Calculated properties

## Pt3CuAl (Cmcm)
r2SCAN meta-GGA results
interband contribution to ε2 at 3 eV: 12
interband contribution to ε2 at 5 eV: 6.0

## ThOSe (thorium oxyselenide) (P4/nmm), conduction electrons
r²SCAN+SOC results
Seebeck coefficient at 900 K and a carrier concentration of 1e+18 cm⁻³: -550 uV/K
Seebeck coefficient at 900 K and a carrier concentration of 1e+19 cm⁻³: -362 uV/K
Seebeck coefficient at 900 K and a carrier concentration of 1e+20 cm⁻³: -176 uV/K